Computed values

Compound	Symmetry	Theory	Result
Y10Bi3Sb3	P-62m	r²SCAN+rVV10	Y 4d projected DOS at the Fermi level (states/eV per Y atom) 0.83; Bi 6s projected DOS at the Fermi level (states/eV per Bi atom) 0.006; Bi 6p projected DOS at the Fermi level (states/eV per Bi atom) 0.071; Sb 5s projected DOS at the Fermi level (states/eV per Sb atom) 0.006; Sb 5p projected DOS at the Fermi level (states/eV per Sb atom) 0.066
BaPd2Al	R-3m	r2SCAN	Ba 5d projected DOS at the Fermi level (states/eV per Ba atom) 0.50; Pd 4d projected DOS at the Fermi level (states/eV per Pd atom) 0.18; Al 3p projected DOS at the Fermi level (states/eV per Al atom) 0.55
MnNi5Ge	P4/mmm	r2SCAN	Mn 3d projected DOS at the Fermi level (states/eV per Mn atom) 0.28; Ni 3d projected DOS at the Fermi level (states/eV per Ni atom) 0.77; Ge 4s projected DOS at the Fermi level (states/eV per Ge atom) 0.057; Ge 4p projected DOS at the Fermi level (states/eV per Ge atom) 0.20
Ca6Ag5	Immm	r2SCAN	Ca 3d projected DOS at the Fermi level (states/eV per Ca atom) 0.77; Ag 4d projected DOS at the Fermi level (states/eV per Ag atom) 0.031
La2Zn4GaAl3	P-4m2	r2SCAN	La 5d projected DOS at the Fermi level (states/eV per La atom) 0.61; La 4f projected DOS at the Fermi level (states/eV per La atom) 0.074; Zn 3d projected DOS at the Fermi level (states/eV per Zn atom) 0.012; Ga 4s projected DOS at the Fermi level (states/eV per Ga atom) 0.036; Ga 4p projected DOS at the Fermi level (states/eV per Ga atom) 0.25; Al 3p projected DOS at the Fermi level (states/eV per Al atom) 0.29
SrZnAl	P-6m2	r2SCAN	Sr 4d projected DOS at the Fermi level (states/eV per Sr atom) 0.72; Zn 3d projected DOS at the Fermi level (states/eV per Zn atom) 0.011; Al 3p projected DOS at the Fermi level (states/eV per Al atom) 0.73
Ni3Ti-type TiPt3	-	r2SCAN	Ti 3d projected DOS at the Fermi level (states/eV per Ti atom) 0.26; Pt 5d projected DOS at the Fermi level (states/eV per Pt atom) 0.18
Ba2Al7Ge	P-4m2	r2SCAN	Ba 5d projected DOS at the Fermi level (states/eV per Ba atom) 0.20; Al 3p projected DOS at the Fermi level (states/eV per Al atom) 0.17; Ge 4s projected DOS at the Fermi level (states/eV per Ge atom) 0.081; Ge 4p projected DOS at the Fermi level (states/eV per Ge atom) 0.20
Y8Zn2Ga	C2/m	r2SCAN	Y 4d projected DOS at the Fermi level (states/eV per Y atom) 0.82; Zn 3d projected DOS at the Fermi level (states/eV per Zn atom) 0.014; Ga 4s projected DOS at the Fermi level (states/eV per Ga atom) 0.032; Ga 4p projected DOS at the Fermi level (states/eV per Ga atom) 0.32
La3CoGa3Ge2	P-62m	r2SCAN	La 5d projected DOS at the Fermi level (states/eV per La atom) 0.55; La 4f projected DOS at the Fermi level (states/eV per La atom) 0.046; Co 3d projected DOS at the Fermi level (states/eV per Co atom) 0.60; Ga 4s projected DOS at the Fermi level (states/eV per Ga atom) 0.028; Ga 4p projected DOS at the Fermi level (states/eV per Ga atom) 0.19; Ge 4s projected DOS at the Fermi level (states/eV per Ge atom) 0.014
CaRhPtGa2	I-4m2	r2SCAN	Ca 3d projected DOS at the Fermi level (states/eV per Ca atom) 0.34; Rh 4d projected DOS at the Fermi level (states/eV per Rh atom) 0.39; Pt 5d projected DOS at the Fermi level (states/eV per Pt atom) 0.16; Ga 4s projected DOS at the Fermi level (states/eV per Ga atom) 0.061; Ga 4p projected DOS at the Fermi level (states/eV per Ga atom) 0.35
Sc12Ni5Bi	Immm	r2SCAN	Sc 3d projected DOS at the Fermi level (states/eV per Sc atom) 0.81; Ni 3d projected DOS at the Fermi level (states/eV per Ni atom) 0.36; Bi 6s projected DOS at the Fermi level (states/eV per Bi atom) 0.010; Bi 6p projected DOS at the Fermi level (states/eV per Bi atom) 0.13
Ti5MnRu4	P4/mmm	r2SCAN	Ti 3d projected DOS at the Fermi level (states/eV per Ti atom) 0.25; Mn 3d projected DOS at the Fermi level (states/eV per Mn atom) 0.82; Ru 4d projected DOS at the Fermi level (states/eV per Ru atom) 0.14
GaSn	Pmmn	r2SCAN	Ga 4s projected DOS at the Fermi level (states/eV per Ga atom) 0.092; Ga 4p projected DOS at the Fermi level (states/eV per Ga atom) 0.28; Sn 5s projected DOS at the Fermi level (states/eV per Sn atom) 0.068; Sn 5p projected DOS at the Fermi level (states/eV per Sn atom) 0.36
1H-CaAlSi	P-6m2	r2SCAN	Ca 3d projected DOS at the Fermi level (states/eV per Ca atom) 0.44; Al 3p projected DOS at the Fermi level (states/eV per Al atom) 0.23; Si 3p projected DOS at the Fermi level (states/eV per Si atom) 0.16
Hf4C2AsP	P-6m2	r2SCAN	Hf 5d projected DOS at the Fermi level (states/eV per Hf atom) 0.64; C 2p projected DOS at the Fermi level (states/eV per C atom) 0.10; As 4s projected DOS at the Fermi level (states/eV per As atom) 0.011; As 4p projected DOS at the Fermi level (states/eV per As atom) 0.26; P 3p projected DOS at the Fermi level (states/eV per P atom) 0.16